1. Ba$_4$H$_4$At$_3$I (I4mm): GGA-PBEsol average electron effective mass 0.46 mₑ
2. Bi$_3$CmO$_6$ (R3): r²SCAN average electron effective mass 1.00 mₑ
3. CoGeSe (P2$_1$): r²SCAN average electron effective mass 1.60 mₑ
4. BiPO$_4$ (Pmn2$_1$): r²SCAN average electron effective mass 0.83 mₑ
5. NaCrF$_6$ (P$\bar{1}$): r2SCAN+U average electron effective mass 12.00 mₑ
6. Hf$_3$Pt$_3$As$_4$ (I$\bar{4}$3d): r²SCAN average electron effective mass 0.57 mₑ
7. La3Y2LuO9 (P3m1), -2.25% biaxial strain in the (10-10) plane, other dimensions held: r²SCAN average electron effective mass 1.99 mₑ
8. KCd2InTe2Se2 (Fmm2): GGA-PBEsol average electron effective mass 0.11 mₑ
9. GaB$_2$P$_3$ (P3m1): r²SCAN average electron effective mass 0.33 mₑ
10. BaSrMgAs$_2$ (Cmc2$_1$): GLLB-SC average electron effective mass 0.37 mₑ
11. K$_2$NaBrF$_2$ (P4/mmm): r²SCAN average electron effective mass 0.46 mₑ
12. CaGe$_2$Te$_3$ (Immm): HLE17 (remark: doubtful) average electron effective mass 0.14 mₑ